formula; system; theory; work of adhesion Wad on Ru(0001) (r2SCAN) [J m⁻²]; adhesion-to-cohesion ratio for contact with ruthenium (0001) at the r²SCAN level
Ni₃Mo₂Si Laves phase; partner: Ru(0001); DFT-r2SCAN; 4.65; 0.83